Computed values

Calculations on ScO(OH)·H2O in P2_1 (element: O) with r²SCAN, with a core hole yield a mean O 1s binding energy with a core hole of 529.14 eV and a range of the O 1s binding energies over the sites of 2.73 eV.
With r²SCAN, with a core hole, we obtain for K3NaW2O8 (potassium sodium tungsten oxide) in P-3m1 (element: O) a mean O 1s binding energy with a core hole of 528.11 eV and a range of the O 1s binding energies over the sites of 0.23 eV.
Calculations on Li2CuTaO4 (lithium copper tantalum oxide) in P2/c (element: O) with r²SCAN, with a core hole yield a mean O 1s binding energy with a core hole of 529.99 eV and a range of the O 1s binding energies over the sites of 0.37 eV.